First-principles data

r2SCAN meta-GGA run on MnRhCoSi in F-43m, -3% biaxial strain in the (001) plane finished: avg. in-plane stress (+ = tension) = -8.970 GPa
SCAN+rVV10 run on alpha-stannous sulfide, +3% biaxial strain in the (001) plane, other dimensions held finished: avg. in-plane stress (+ = tension) = 1.830 GPa
r2SCAN meta-GGA run on Ba₆SnO₈ in Fm-3m, +3% biaxial strain in the (001) plane, other dimensions held finished: avg. in-plane stress (+ = tension) = 4.637 GPa
HSE12s run on YCu₂Sn₂ in P4/nmm, +2% biaxial strain in the (001) plane finished: avg. in-plane stress (+ = tension) = 2.139 GPa